Compound  Symmetry  System  Functional  Remark  Energy per atom referenced to the P-6m2 atomic arrangement [meV per atom]
hexagonal Ni3In2Bi  P6/mmm  ordering with P6/mmm symmetry, 33% of pairs unlike  hybrid DFT (HSE06)  doubtful: it includes the strain energy of another functional's geometry  26.74